First-principles data

* La4N2Se3 [C2/c]: DFT-PBE total spin moment 0.00 μB/formula unit
* CeSH [P6_3/mmc]: WC total spin moment 0.95 μB/formula unit
* Ga3In2O6N [Imm2]: DFT (r2SCAN) total spin moment 0.00 μB/formula unit
* In4Y2Ba6O15 [P2/c]: DFT (r2SCAN) total spin moment 0.00 μB/formula unit
* BeMgS2 [I-42d]: DFT (r2SCAN) total spin moment 0.00 μB/formula unit
* AlCa2AsO6 [P2_1/c]: HSEsol total spin moment 0.00 μB/formula unit
* MoFeO4 [C2/m]: DFT (r2SCAN) total spin moment 0.00 μB/formula unit
* Fe10ZnNa9Se12S8 [I-4]: r2SCAN+rVV10 total spin moment 1.00 μB/formula unit
* Pd2TmSi [Pnma]: DFT (r2SCAN) (remark: 4f moments left out) total spin moment 0.00 μB/formula unit
* AlSbO4 [Pnc2]: r2SCAN+rVV10 total spin moment 0.00 μB/formula unit
* CuAu-type PtNi: BLYP total spin moment 1.10 μB/formula unit
* NiCo [P4/mmm]: WC total spin moment 2.21 μB/formula unit
* PtYH [Cmcm]: DFT (r2SCAN) total spin moment 0.00 μB/formula unit
* Zn2InGaTe4 [Ama2]: r2SCAN+rVV10 total spin moment 0.00 μB/formula unit
* Bi2Zn2K [I4/mmm]: r2SCAN+rVV10 total spin moment 0.00 μB/formula unit
* MgCu2SiTe4 [Pmn2_1]: r2SCAN+rVV10 total spin moment 0.00 μB/formula unit